crystal; space group; case; method; remark; substitutional energy [eV]
orthorhombic In5Al; Fmmm, No. 69; Ge atom occupying an Al lattice site (GeAl), 1 in 4; r2SCAN; doubtful: the cells may differ in a second way, such as a distortion that only some of them made, so their differences needn't come from the stated change; 0.22
rhombohedral PtNi3GeSi3; R3, No. 146; Al atom occupying a Ge lattice site (AlGe), 1 in 4; HSE06; -; -1.73